Calculated properties

crystal	symmetry	case	method	result
CaYPd6	P-6m2	neutral interstitial H, 24-atom cell	DFT-LDA	DOS within ~0.4 eV of E_F 0.721 states/eV per atom
YCoC	P42/mmc	N on the C site, 1 in 8	r2SCAN meta-GGA	DOS within ~0.4 eV of E_F 0.453 states/eV per atom; spin polarization around the Fermi energy -22.97 %; maximum spin magnetic moment on a single atom 1.637 μB
CaLaTe2	P4/mmm	-	HSE12	DOS within ~0.4 eV of E_F 0.304 states/eV per atom
Ta12RhAuSb2	Pmm2	-0.8% biaxial strain in the (001) plane	r2SCAN meta-GGA	DOS within ~0.4 eV of E_F 0.754 states/eV per atom; strain-induced change in total energy 3.268 meV atom⁻¹; mean in-plane stress (negative in compression) -3.735 GPa
Sr2LaFe2RuO9	P-3m1	-	r2SCAN meta-GGA	DOS within ~0.4 eV of E_F 0.230 states/eV per atom; spin polarization around the Fermi energy -20.35 %; max. Γ phonon freq. (computed cell) 664.1 1/cm; maximum spin magnetic moment on a single atom 3.609 μB
ordered Hf0.5Ti0.5As0.5Sb0.5	P63mc	-	HSE06 hybrid DFT	DOS within ~0.4 eV of E_F 0.429 states/eV per atom
RhPd4	R-3m	-	r2SCAN meta-GGA	DOS within ~0.4 eV of E_F 1.632 states/eV per atom
Cu2GaMnSe4	Fmm2	-	DFT (PBEsol)	DOS within ~0.4 eV of E_F 0.345 states/eV per atom; spin polarization around the Fermi energy 68.73 %; maximum spin magnetic moment on a single atom 3.842 μB
Zn5Ir6Al	Immm	+2% uniaxial strain along [100], other dimensions held	r2SCAN meta-GGA	DOS within ~0.4 eV of E_F 0.670 states/eV per atom; strain-induced change in total energy 6.279 meV atom⁻¹; uniaxial stress (tension positive) 7.272 GPa
Ti6PtNiSi8	Pm	neutral Ti vacancy (site 2 of 6), 32-atom cell	DFT (PBEsol)	DOS within ~0.4 eV of E_F 0.600 states/eV per atom
ordered Ta0.25Nb0.75As	P21/m	at 3 GPa	r2SCAN meta-GGA	DOS within ~0.4 eV of E_F 0.477 states/eV per atom
ordered Al0.75Ga0.25B2	Fmmm	-	r2SCAN meta-GGA	DOS within ~0.4 eV of E_F 0.127 states/eV per atom; alloy formation enthalpy from the P6/mmm parent compounds AlB2 and GaB2 16.78 meV atom⁻¹
Sc8As3Se4	C2/m	S on the Se site (site 1 of 3), 25% S	HSE12s	DOS within ~0.4 eV of E_F 0.365 states/eV per atom
La6AgGa	C2/m	-	rev-vdW-DF2	DOS within ~0.4 eV of E_F 1.105 states/eV per atom
Ga2BiSbS8	Cmmm	-	HSE06 hybrid DFT	DOS within ~0.4 eV of E_F 0.163 states/eV per atom
TaW2S4Se2	Cm	neutral S-site vacancy (site 2 of 4), 27-atom cell	DFT (PBEsol)	DOS within ~0.4 eV of E_F 0.356 states/eV per atom
LaCuGa	Imm2	-	DFT (PBEsol)	DOS within ~0.4 eV of E_F 0.621 states/eV per atom; shear modulus (VRH average) 27.52 GPa; E_VRH 72.77 GPa; max. Γ phonon freq. (computed cell) 189.4 1/cm; Drude plasma energy ħω_p averaged over directions 2.774 eV; orientation-averaged ρλ product 22.85 10⁻¹⁶ Ω m²
BaTa4O6	P4/mmm	-	r2SCAN+rVV10+SOC	DOS within ~0.4 eV of E_F 0.181 states/eV per atom
Hf3Ti2Ge3	P63/mcm	-	HSE06 hybrid DFT	DOS within ~0.4 eV of E_F 0.378 states/eV per atom
ZrV2Te6	-	2D sheet	HSE06 hybrid DFT	DOS within ~0.4 eV of E_F 0.302 states/eV per atom; spin polarization around the Fermi energy 20.58 %; maximum spin magnetic moment on a single atom 1.967 μB
AgCuBi	F-43m	-	DFT (PBEsol)	DOS within ~0.4 eV of E_F 0.356 states/eV per atom; max. Γ phonon freq. (computed cell) 169.9 1/cm
PtPd3Fe4	I4/mmm	spins ferromagnetic	r2SCAN meta-GGA	DOS within ~0.4 eV of E_F 0.597 states/eV per atom; spin polarization around the Fermi energy -54.03 %; maximum spin magnetic moment on a single atom 3.147 μB
IrGa2	P-62m	-	HISS	DOS within ~0.4 eV of E_F 0.191 states/eV per atom
CrRh3	P63/mmc	-	r2SCAN-L	DOS within ~0.4 eV of E_F 1.068 states/eV per atom; spin polarization around the Fermi energy 26.85 %; maximum spin magnetic moment on a single atom 1.423 μB